HSE06 with spin–orbit coupling predicts that electrons in KPO2F2 (space group Pnma) has a Seebeck coefficient at 900 K (doping 1e+18 per cm³) of -561 μV/K, a Seebeck coefficient at 900 K (doping 1e+19 per cm³) of -364 μV/K and a Seebeck coefficient at 900 K (doping 1e+20 per cm³) of -178 μV/K.